Calculations on a phosphorus-on-tin substitution (P_{Sn}) in IrSnSe [P21/c, #14] (substituted fraction x = 1/12) with DFT-HSE06 yield a calculated largest energy gap near the Fermi level of 0.409 eV and a calculated ε(lowest unoccupied) − ε(highest occupied) of 0.000 eV.
With r2SCAN+U shifted to the HSE06 gap, we obtain for Sr2CeUO6 [P21/c] a refractive index n (λ → ∞) of 1.92, an ε_∞ of 3.69, a refractive index at 589 nm of 1.95, a birefringence Δn at long wavelengths of 0.019, a refractive-index anisotropy at 589 nm of 0.020 and a constringence of 39.
Calculations on B2 NiGa [Pm-3m] with DFT-r2SCAN yield a wavelength of the dip in reflectivity of 630 nm and a dip reflectance of 38 %.
Calculations on AgZn2InS4 [I-42m, #121] with Boltzmann equation in r2SCAN yield a fraction of the phonon thermal conductivity carried by interband tunneling at 300 K (r2SCAN BTE) of 2.73 %, a κ_ph anisotropy ratio (max/min, 300 K, r2SCAN-BTE) of 1.10, a r2SCAN phonon thermal conductivity κ_ph in the direction of poorest heat conduction at 300 K of 3.54 W/mK, a r2SCAN BTE mode-averaged phonon linewidth normalized by frequency at 300 K of 1.43 % and a Tr(κ_L)/3 at 300 K from DFT (r2SCAN) and the Boltzmann transport equation of 3.76 W/mK.